Calculated properties

Ti2Cr2C3 (titanium chromium carbide) [#12], (001) surface plane, 9.6 Å slab; PBEsol+DMFT (remark: doubtful: the result may owe much to the strain of another method's geometry); largest screened d-shell local moment in the paramagnetic phase 1.450 μ_B; largest instantaneous d-shell moment m_inst 2.334 μ_B
TaW2Mo5 [I4/mmm]; PBEsol+DMFT; largest screened d-shell local moment in the paramagnetic phase 0.066 μ_B; largest instantaneous d-shell moment m_inst 1.752 μ_B; quasiparticle mass enhancement 1/Z 1.067
Au2Ni4MnMgN2 [#139], (100) biaxial strain, ε = -2%; PBEsol+DMFT (remark: not the ground state); largest screened d-shell local moment in the paramagnetic phase 3.385 μ_B; largest instantaneous d-shell moment m_inst 3.571 μ_B
V-Cu compound VCu2 [#63], in the VAu2 lattice; PBEsol+DMFT; largest screened d-shell local moment in the paramagnetic phase 2.967 μ_B; largest instantaneous d-shell moment m_inst 3.248 μ_B
Mo-Fe-Pt compound MoFe2Pt3 [#123], (110) surface plane, 7.6 Å slab; PBEsol+DMFT; largest screened d-shell local moment in the paramagnetic phase 2.866 μ_B; largest instantaneous d-shell moment m_inst 2.992 μ_B
MnNi4Si5Ge [Cm]; PBEsol+DMFT; largest screened d-shell local moment in the paramagnetic phase 3.584 μ_B; largest instantaneous d-shell moment m_inst 3.721 μ_B
Ni3GeSe4 [Fmm2]; PBEsol+DMFT; largest screened d-shell local moment in the paramagnetic phase 0.303 μ_B; largest instantaneous d-shell moment m_inst 1.058 μ_B; quasiparticle mass enhancement 1/Z 1.890
Mg-Ir-Rh-Al compound MgIrRhAl [#216]; PBEsol+DMFT; largest screened d-shell local moment in the paramagnetic phase 0.042 μ_B; largest instantaneous d-shell moment m_inst 1.077 μ_B; quasiparticle mass enhancement 1/Z 1.038